{"compound": "rhombohedral BiAlO3", "space_group": "R3c", "system": "-1% biaxial strain in the (10-10) plane", "method": "HSE06", "calculated band gap [eV]": 4.1}
{"compound": "SrReN3", "space_group": "C2/c", "method": "HSE06", "calculated band gap [eV]": 3.0}
{"compound": "strontium cadmium oxide SrCdO2", "space_group": "P4/mmm", "system": "in the unit cell of SrCuO2", "method": "PBEsol", "calculated band gap [eV]": 0.0}
{"compound": "antimony selenide (Sb2Se3)", "space_group": "P21/m", "experiment": "Sb2Se3 (Pnma): band gap 1.15 eV", "method": "HSE06", "calculated band gap [eV]": 0.5}